Calculated properties

We ran self-consistent phonons (a learned potential corrected by r²SCAN, on DFT's structure as the potential relaxed it when warm) on BaCd2 in Imma, no. 74 (temperature: 100) and found that its vibrational entropy at 100 K by SCPH in a potential corrected to r2SCAN is 80.1 J/(mol K) and its temperature from which it is stable by SCPH in a potential corrected to r2SCAN is 0.0 K.